Calculated properties

When rock-salt HfC [Fm-3m] is calculated with MACE-MPA-0 (machine-learned potential), the unit cell volume (Z = 4) is 100.6 Å³.
We ran r²SCAN+rVV10 on TiGeTe4 [Cmc21, no. 36] and found that its volume of the unit cell is 679.0 Å³ and its number of atoms in the cell is 24.
We ran r²SCAN+rVV10 on La6AsP5 [C2/m, no. 12] and found that its volume of the unit cell (24 atoms) is 671.3 Å³.
We ran DFT (PBEsol) on CrNi5 [Cmmm] and found that its unit cell volume (Z = 2) is 125.6 Å³ and its volume per atom is 10.47 Å³.
When Zr6CO2 [P-31m, no. 162] is calculated with SevenNet-0 (machine-learned potential), the unit-cell volume is 149.2 Å³ and the number of atoms in the cell is 9.
We ran DFT (PBEsol) on manganese aluminate spinel (remark: not the ground state) and found that its cell volume V is 556.5 Å³ and its number of atoms in the cell is 56.
We ran DFT (r2SCAN) on Y4Sc2C3S3 [C2/c, no. 15] and found that its conventional cell volume is 861.6 Å³ and its number of formula units Z is 4.
We ran DFT (PBE) on Pd5PbGe [R3m, no. 160] and found that its conventional cell volume (hexagonal axes, Z = 3) is 374.4 Å³.
When 2H-aluminum phosphide is calculated with DFT (PBEsol), the cell volume is 81.87 Å³ and the number of atoms in the cell is 4.
When Zn2OTe [P21, no. 4] is calculated with r²SCAN+rVV10, the unit cell volume is 977.8 Å³ and the number of formula units Z is 12.
When C12H12Cl4CuN2 [P-1, no. 2] is calculated with r²SCAN+rVV10, the unit-cell volume (31 atoms) is 345.0 Å³.
We ran PET-MAD-S 1.6+D3(BJ) (machine-learned potential) on Sn3PtS8 [P-3m1] and found that its conventional cell volume is 260.5 Å³, its number of formula units Z is 1 and its volume per atom is 21.71 Å³.
When La2GaNiB2N2 [P-4m2] is calculated with SCAN, the unit cell volume (8 atoms) is 108.2 Å³ and the volume per atom is 13.52 Å³.
When Ca4FeO5 [Cm, no. 8] is calculated with r²SCAN+U, the unit cell volume is 538.8 Å³, the number of atoms in the cell is 40 and the volume per atom is 13.47 Å³.
We ran DFT (r2SCAN) on Fe2Ru3Al [Cmmm] and found that its unit cell volume is 156.8 Å³, its number of formula units Z is 2 and its volume per atom is 13.07 Å³.
We ran r²SCAN+rVV10 on Hg2SiTe4 [I-4, no. 82] and found that its unit cell volume is 448.7 Å³, its number of atoms in the cell is 14 and its volume per atom is 32.05 Å³.
We ran DFT (r2SCAN) on Na2In3Bi3 [P3m1] and found that its volume of the unit cell is 262.4 Å³ and its number of formula units Z is 1.
We ran PBE+U on EuNi4C [P6/mmm, no. 191] and found that its volume of the unit cell is 153.1 Å³ and its number of formula units Z is 2.
We ran DFT (PBEsol) on ordered AgPdSb0.5As0.5 [P4mm, no. 99] and found that its volume of the conventional unit cell is 105.7 Å³, its number of atoms in the cell is 6 and its volume per atom is 17.62 Å³.
We ran SevenNet-0+D3(BJ) (machine-learned potential) on α-platinum dioxide [P-3m1, no. 164] and found that its conventional cell volume is 35.99 Å³ and its number of atoms in the cell is 3.
When YbSn [P4/mmm, no. 123] is calculated with DFT (r2SCAN), the conventional cell volume is 52.80 Å³ and the number of formula units Z is 1.
We ran PET-OMat-S (machine-learned potential) on CeLaFe2Pb2 [P4mm, no. 99] and found that its cell volume is 152.2 Å³ and its number of formula units Z is 1.
When HfNiGa [P-62m, no. 189] is calculated with DFT (r2SCAN), the volume of the conventional unit cell (9 atoms) is 135.8 Å³.
We ran PET-OMat-S (machine-learned potential) on ordered GeS0.5Se0.5 [I-42d, no. 122] (remark: doubtful: it relaxed to a cell whose proportions differ from the given one's by over 8%) and found that its unit cell volume is 457.7 Å³ and its number of atoms in the cell is 16.
We ran r²SCAN+SOC on MoIrAl [Imma, no. 74] and found that its volume of the conventional unit cell is 175.9 Å³, its number of atoms in the cell is 12 and its volume per atom is 14.66 Å³.
When BaIn2SbP [P63mc] is calculated with DFT (PBE), the unit cell volume (10 atoms) is 330.6 Å³.
We ran DFT (r2SCAN) on yttrium calcium oxyborate [Cm, no. 8] and found that its volume of the unit cell (Z = 2) is 445.3 Å³.
We ran r²SCAN+rVV10 on Cs2CuCl5 [I4mm, no. 107] and found that its conventional cell volume (Z = 2) is 497.1 Å³.
We ran PET-OMat-S (machine-learned potential) on Sc4AlInN6 [C2/m, no. 12] and found that its conventional cell volume (Z = 2) is 271.1 Å³.
When Ti2Fe3Sb2 [R3m] is calculated with DFT (r2SCAN), the cell volume (hexagonal axes) is 320.0 Å³ and the number of atoms in the cell is 21.
When Yb3Cu2Te4 [F-43m, no. 216] is calculated with r²SCAN+rVV10, the unit cell volume is 1932 Å³ and the number of atoms in the cell is 72.
We ran DFT (PBE) on rutile-type zinc fluoride and found that its conventional cell volume (6 atoms) is 72.94 Å³.